{"formula": "As16S17", "sg": "P1", "xc": "HSE06 hybrid DFT", "unit cell volume (33 atoms) [Å³]": 1142, "volume per atom [Å³]": 34.61}
{"formula": "Rb3CuBr5", "sg": "I422, #97", "xc": "r2SCAN+U+rVV10", "unit-cell volume [Å³]": 1216, "number of atoms in the cell": 36, "volume per atom [Å³]": 33.78}
{"formula": "TiPSe", "sg": "Immm, #71", "xc": "r2SCAN meta-GGA", "unit cell volume [Å³]": 199.8, "number of atoms in the cell": 12}
{"formula": "Pd9Zn9Si2", "sg": "P2/m", "xc": "r2SCAN meta-GGA", "cell volume (40 atoms) [Å³]": 567.2}
{"formula": "Hf6CN5", "sg": "P-3m1", "xc": "DFT (PBEsol)", "cell volume V (Z = 1) [Å³]": 137.7}
{"formula": "Al3GaP4", "sg": "P-43m, #215", "xc": "PET-OMat-S (machine-learned potential)", "cell volume V [Å³]": 167.1, "number of formula units Z": 1}
{"formula": "RbPuVF6", "sg": "Imma, #74", "xc": "r2SCAN+U", "unit cell volume (36 atoms) [Å³]": 601.9, "volume per atom [Å³]": 16.72}
{"formula": "Ac2CdBr8", "sg": "C2/m, #12", "xc": "r2SCAN+rVV10", "unit cell volume (22 atoms) [Å³]": 723.8, "volume per atom [Å³]": 32.90}
{"formula": "LaBiO4", "sg": "C2/c", "xc": "r2SCAN meta-GGA", "cell volume (Z = 4) [Å³]": 356.6}
{"formula": "trirutile-type lithium hexafluorotitanate", "xc": "PET-OMat-S (machine-learned potential)", "unit-cell volume [Å³]": 200.2, "number of formula units Z": 2}
{"formula": "elpasolite Cs2KAlF6", "xc": "DFT (PBEsol)", "unit cell volume [Å³]": 689.6, "number of formula units Z": 4}
{"formula": "Eu2BN2I", "sg": "P21/m", "xc": "r2SCAN meta-GGA", "unit-cell volume [Å³]": 548.6, "number of formula units Z": 4}